First-principles data

Ge$_{36}$Si$_{27}$Te$_{37}$ glass | r2SCAN+rVV10 (remark: a learned potential made the glass) | vibrational entropy (300 K) 4.46 k_B per atom | vibrational zero-point energy 32.8 meV/atom
amorphous Ba34Zr8Te58 oxide | r2SCAN+rVV10 (remark: a learned potential made the glass) | vibrational entropy (300 K) 3.30 k_B per atom | vibrational zero-point energy 56.0 meV/atom
Sb$_{59}$Te$_{41}$ glass | r2SCAN+rVV10 (remark: a learned potential made the glass) | vibrational entropy (300 K) 6.03 k_B per atom | vibrational zero-point energy 17.1 meV/atom
Si$_{0.67}$Zr$_{0.17}$Al$_{0.09}$Ca$_{0.07}$O$_{1.191}$N$_{0.463}$ glass | r2SCAN+rVV10 (remark: a learned potential made the glass) | vibrational entropy (300 K) 1.70 k_B per atom | vibrational zero-point energy 96.6 meV/atom
In$_8$Te$_{20}$Se$_{72}$ glass | r2SCAN+rVV10 (remark: a learned potential made the glass) | vibrational entropy (300 K) 5.51 k_B per atom | vibrational zero-point energy 22.0 meV/atom
(TiO$_2$)$_{0.556}$(Al$_2$O$_3$)$_{0.111}$(TeO$_2$)$_{0.333}$ glass | r2SCAN+rVV10 (remark: a learned potential made the glass) | vibrational entropy (300 K) 2.23 k_B per atom | vibrational zero-point energy 73.9 meV/atom
amorphous As8Se87S5 | r2SCAN+rVV10 (remark: a learned potential made the glass) | vibrational entropy (300 K) 5.32 k_B per atom | vibrational zero-point energy 25.2 meV/atom
amorphous Zr76La16Hf8 oxide | r2SCAN+rVV10 (remark: a learned potential made the glass) | vibrational entropy (300 K) 2.41 k_B per atom | vibrational zero-point energy 65.2 meV/atom